DFT results

Task: estimate the EAM (force field) result for trigonal Ag1 Al3 Co2 [P3m1].
Answer: volume of the unit cell 89.30 Å³, number of atoms in the cell 6 and volume per atom 14.88 Å³

Q: What does r²SCAN give for tetragonal Ir1 Ni1 Rh2 [I4/mmm]?
A: The cell volume V is 105.0 Å³ and the number of atoms in the cell is 8.

Task: estimate the HSE result for monoclinic Ag1 Ga2 Mg1 Na1 S6 Zn1 [C2].
Answer: conventional cell volume (Z = 2) 530.4 Å³

Q: What does HSE give for trigonal Pt1 Sc3 Zn2 [P-3m1]?
A: The unit cell volume (6 atoms) is 109.7 Å³.

Task: estimate the MACE-MPA-0 (machine-learned potential) result for tetragonal Mn4 Rh1 Ta5 [P4/mmm].
Answer: conventional cell volume (10 atoms) 146.9 Å³

Task: estimate the r2SCAN+U result for Cs3CoFeO5 [Pm].
Answer: volume of the conventional unit cell 436.0 Å³ and number of atoms in the cell 20

Task: estimate the MACE-MPA-0+D3(BJ) (machine-learned potential) result for trigonal Mg1 S6 Zn5 [P3m1].
Answer: volume of the unit cell 239.6 Å³ and number of atoms in the cell 12

Q: What does r²SCAN give for tetragonal B4 Ti1 V1 [I-4m2]?
A: The volume of the conventional unit cell (Z = 2) is 96.96 Å³.

Task: estimate the BLYP result for trigonal Al3 Ir1 Mo3 Ru1 [P3m1].
Answer: unit cell volume 131.7 Å³ and number of atoms in the cell 8

Q: What does r2SCAN+rVV10 give for monoclinic Co1 Ru1 Te6 W1 [C2/m]?
A: The volume of the unit cell is 902.9 Å³ and the number of formula units Z is 4.

Task: estimate the GGA-PBEsol result for Mn2Co4GaPb [R-3m].
Answer: unit cell volume (hexagonal axes, 24 atoms) 297.0 Å³ and volume per atom 12.38 Å³

Task: estimate the rMS-RPBEl result for Cu2ZnSiSTe3 [Cm].
Answer: unit cell volume (16 atoms) 389.5 Å³ and volume per atom 24.35 Å³

Q: What does r²SCAN give for trigonal C2 Cu10 Ni5 [P-3m1]?
A: The cell volume V is 180.0 Å³ and the number of formula units Z is 1.

Q: What does r²SCAN give for monoclinic Ba2 O6 Pb1 Sn1 [C2/m]?
A: The unit cell volume (Z = 2) is 298.6 Å³.

Q: What does rVV10 give for rhombohedral Ge1 Sb2 Se2 Te2 [R3m]?
A: The unit cell volume (hexagonal axes) is 629.8 Å³ and the number of atoms in the cell is 21.

Q: What does r2SCAN+rVV10 give for Co2BPSe6 [P-31m]?
A: The unit cell volume (20 atoms) is 354.8 Å³ and the volume per atom is 17.74 Å³.

Q: What does HSE give for tetragonal iron antimonate (FeSbO<sub>4</sub>) [I4<sub>1</sub>md]?
A: The volume of the unit cell (Z = 4) is 263.8 Å³ and the volume per atom is 10.99 Å³.

Q: What does CHGNet 0.3.0 (machine-learned potential) give for NaLaZn2Cd2P4 [Pm]?
A: The unit cell volume is 218.5 Å³ and the number of formula units Z is 1.

Q: What does GGA-PBE give for monoclinic Nb1 O8 V2 W1 [P2/m]?
A: The unit-cell volume is 132.2 Å³ and the number of atoms in the cell is 12.

Q: What does r²SCAN give for orthorhombic H3 Hf1 Ru1 [Cmcm]?
A: The unit cell volume (Z = 4) is 172.4 Å³ and the volume per atom is 8.620 Å³.

Q: What does r2SCAN+SOC give for cubic Cu2 P1 [Fm-3m]?
A: The conventional cell volume (12 atoms) is 161.4 Å³ and the volume per atom is 13.45 Å³.

Q: What does vdW-DF-cx give for GeCl4 [P21/c]?
A: The unit-cell volume is 632.2 Å³ and the number of atoms in the cell is 20.

Q: What does MACE-MPA-0 (machine-learned potential) give for rhombohedral ordered PbZr<sub>0.5</sub>Ti<sub>0.5</sub>O<sub>3</sub> [R3m]?
A: The unit cell volume (hexagonal axes) is 421.7 Å³ and the number of atoms in the cell is 30.

Task: estimate the r2SCAN+rVV10 result for orthorhombic Cd8 K16 O1 Te15 [Pmn2<sub>1</sub>].
Answer: unit-cell volume 2910 Å³ and number of formula units Z 2

Task: estimate the GGA-PBEsol result for cubic Au4 Sn1 Sr1 [F-43m].
Answer: cell volume V (24 atoms) 499.5 Å³

Q: What does HSE give for tetragonal Ag1 Rh1 W2 [I4/mmm]?
A: The unit cell volume is 121.7 Å³ and the number of formula units Z is 2.

Task: estimate the r2SCAN+rVV10 result for CsCoS2 [R3m].
Answer: conventional cell volume (hexagonal axes, Z = 3) 245.4 Å³

Q: What does r2SCAN+rVV10 give for tetragonal Bi3 La4 Ni4 Sb5 [P-4m2]?
A: The conventional cell volume is 399.2 Å³, the number of atoms in the cell is 16 and the volume per atom is 24.95 Å³.

Task: estimate the MS-PBEl result for tetragonal Ta2 V1 [I4/mmm].
Answer: conventional cell volume 97.80 Å³ and number of atoms in the cell 6

Task: estimate the GGA-PBEsol result for orthorhombic Au1 Ge1 La1 Zn2 [Imm2].
Answer: unit cell volume (10 atoms) 193.7 Å³ and volume per atom 19.37 Å³

Task: estimate the r²SCAN result for cubic holmium dodecaboride (HoB<sub>12</sub>) [Fm-3m].
Answer: unit cell volume 417.6 Å³ and number of formula units Z 4

Q: What does r²SCAN give for Ga3WN5 [Cmc21]?
A: The cell volume V (Z = 4) is 512.3 Å³.